First-principles data

In₆ZnMg₅ in No. 71 by r2SCAN -> electrons per atom (filled shells, Zn 3d) 10, band centre from the Fermi level (filled shells, Zn 3d) -7.57 eV, electrons per atom (filled shells, In 5s) 1.4, band centre from the Fermi level (filled shells, In 5s) -5.44 eV, electrons per atom (filled shells, In 5p) 2.7, band centre from the Fermi level (filled shells, In 5p) -3.15 eV
Zr2GeC MAX phase in P63/mmc by r2SCAN -> electrons per atom (filled shells, Zr 4d) 2.9, electrons per atom (filled shells, Ge 4s) 1.5, band centre from the Fermi level (filled shells, Ge 4s) -8.62 eV, electrons per atom (filled shells, Ge 4p) 2.8, band centre from the Fermi level (filled shells, Ge 4p) -2.68 eV, electrons per atom (filled shells, C 2p) 3.3
C₇H₄N₂O₂S₂ in No. 14 by r²SCAN+rVV10 -> electrons per atom (filled shells, N 2p) 2.7, band centre from the valence band top (filled shells, N 2p) -7.21 eV, electrons per atom (filled shells, S 3p) 4.0, band centre from the valence band top (filled shells, S 3p) -2.38 eV
Sn₄PdIr₃La₂ in No. 115 by r2SCAN -> electrons per atom (filled shells, Pd 4d) 9.3, band centre from the Fermi level (filled shells, Pd 4d) -3.35 eV, electrons per atom (filled shells, Sn 5s) 1.3, band centre from the Fermi level (filled shells, Sn 5s) -7.94 eV, electrons per atom (filled shells, Sn 5p) 2.6, band centre from the Fermi level (filled shells, Sn 5p) -3.29 eV
Ga₆Ni₅Co in No. 71 by r2SCAN -> electrons per atom (filled shells, Ga 4p) 2.4, band centre from the Fermi level (filled shells, Ga 4p) -4.83 eV
HfCrF₆ in No. 139 by r²SCAN+U -> electrons per atom (filled shells, Cr 3d) 4.2, band centre from the valence band top (filled shells, Cr 3d) -1.81 eV, electrons per atom (filled shells, Hf 5d) 1.4, band centre from the valence band top (filled shells, Hf 5d) -7.42 eV, electrons per atom (filled shells, F 2p) 5.6, band centre from the valence band top (filled shells, F 2p) -6.51 eV
marcasite-type RuTe2 in Pnnm by r2SCAN -> electrons per atom (filled shells, Ru 4d) 7.5, band centre from the valence band top (filled shells, Ru 4d) -2.32 eV, electrons per atom (filled shells, Te 5s) 1.8, band centre from the valence band top (filled shells, Te 5s) -12.02 eV, electrons per atom (filled shells, Te 5p) 4.0, band centre from the valence band top (filled shells, Te 5p) -3.90 eV
Al₂PtBa in No. 166 by r2SCAN -> electrons per atom (filled shells, Ba 5p) 6.0, band centre from the Fermi level (filled shells, Ba 5p) -13.97 eV, electrons per atom (filled shells, Pt 5d) 9.1, band centre from the Fermi level (filled shells, Pt 5d) -3.75 eV, electrons per atom (filled shells, Al 3p) 2.5, band centre from the Fermi level (filled shells, Al 3p) -2.95 eV
Co₅Fe₁₂Ce₂ in No. 166 by r2SCAN -> electrons per atom (filled shells, Co 3d) 7.8, band centre from the Fermi level (filled shells, Co 3d) -2.67 eV
RuNiP₆ in No. 12 by r2SCAN -> electrons per atom (filled shells, Ni 3d) 8.7, band centre from the Fermi level (filled shells, Ni 3d) -3.44 eV, electrons per atom (filled shells, Ru 4d) 7.4, band centre from the Fermi level (filled shells, Ru 4d) -2.94 eV, electrons per atom (filled shells, P 3p) 3.4, band centre from the Fermi level (filled shells, P 3p) -4.49 eV
Au₃MgLa₂Ge₄ in No. 115 by r2SCAN -> electrons per atom (filled shells, Ge 4s) 1.5, band centre from the Fermi level (filled shells, Ge 4s) -8.74 eV, electrons per atom (filled shells, Ge 4p) 3.1, band centre from the Fermi level (filled shells, Ge 4p) -3.29 eV
NdHF₁₀B₂ in No. 11 by r2SCAN -> electrons per atom (filled shells, Nd 5d) 0.9, band centre from the valence band top (filled shells, Nd 5d) -2.82 eV, electrons per atom (filled shells, B 2p) 0.8, band centre from the valence band top (filled shells, B 2p) -4.64 eV, electrons per atom (filled shells, H 1s) 0.3, band centre from the valence band top (filled shells, H 1s) -5.86 eV
Sc₄C in No. 164 by r2SCAN -> electrons per atom (filled shells, Sc 3d) 1.8, band centre from the Fermi level (filled shells, Sc 3d) -1.33 eV, electrons per atom (filled shells, C 2p) 3.5, band centre from the Fermi level (filled shells, C 2p) -2.45 eV
MnY₂C₄ in No. 2 by r2SCAN -> electrons per atom (filled shells, Y 4d) 1.9, band centre from the Fermi level (filled shells, Y 4d) -3.70 eV, electrons per atom (filled shells, Mn 3d) 5.7, band centre from the Fermi level (filled shells, Mn 3d) -2.49 eV, electrons per atom (filled shells, C 2p) 3.2, band centre from the Fermi level (filled shells, C 2p) -4.89 eV
VCuS₂ in No. 160 by r2SCAN -> electrons per atom (filled shells, Cu 3d) 9.7, band centre from the valence band top (filled shells, Cu 3d) -2.66 eV, electrons per atom (filled shells, V 3d) 3.9, band centre from the valence band top (filled shells, V 3d) -2.28 eV, electrons per atom (filled shells, S 3p) 4.7, band centre from the valence band top (filled shells, S 3p) -4.55 eV
Pb₂AgRbBr₆ in No. 146 by r²SCAN+rVV10 -> electrons per atom (filled shells, Rb 4p) 6.0, band centre from the valence band top (filled shells, Rb 4p) -9.88 eV, electrons per atom (filled shells, Ag 4d) 9.9, band centre from the valence band top (filled shells, Ag 4d) -1.85 eV, electrons per atom (filled shells, Pb 6s) 2.0, band centre from the valence band top (filled shells, Pb 6s) -6.80 eV
double perovskite TiCoPr₂O₆ by r²SCAN+U -> electrons per atom (filled shells, O 2p) 5.0, band centre from the valence band top (filled shells, O 2p) -2.77 eV
Li6UTi2N6 in P-31m by r2SCAN -> electrons per atom (filled shells, N 2p) 4.3, band centre from the Fermi level (filled shells, N 2p) -4.04 eV
C₁₅H₁₃NO₃ in No. 2 by r²SCAN+rVV10 -> electrons per atom (filled shells, N 2p) 1.8, band centre from the valence band top (filled shells, N 2p) -8.31 eV
AlGaCuV in No. 47 by r2SCAN -> electrons per atom (filled shells, Ga 4p) 2.5, band centre from the Fermi level (filled shells, Ga 4p) -4.04 eV, electrons per atom (filled shells, Al 3p) 2.3, band centre from the Fermi level (filled shells, Al 3p) -4.24 eV
Tl₄KF₅ in No. 87 by r2SCAN -> electrons per atom (filled shells, F 2p) 5.7, band centre from the valence band top (filled shells, F 2p) -2.29 eV
EuPbTe₂ in No. 123 by r²SCAN+rVV10 -> electrons per atom (filled shells, Pb 6s) 1.9, band centre from the valence band top (filled shells, Pb 6s) -8.53 eV, electrons per atom (filled shells, Pb 6p) 1.8, electrons per atom (filled shells, Eu 5d) 1.4, electrons per atom (filled shells, Eu 4f) 6.9, band centre from the valence band top (filled shells, Eu 4f) -0.14 eV
In₂PdCo in No. 123 by r2SCAN -> electrons per atom (filled shells, In 5p) 2.2, band centre from the Fermi level (filled shells, In 5p) -3.97 eV
Co₂Y₂B₂CN in No. 99 by r2SCAN -> electrons per atom (filled shells, C 2p) 3.3, band centre from the Fermi level (filled shells, C 2p) -2.63 eV, electrons per atom (filled shells, N 2p) 4.1, band centre from the Fermi level (filled shells, N 2p) -4.23 eV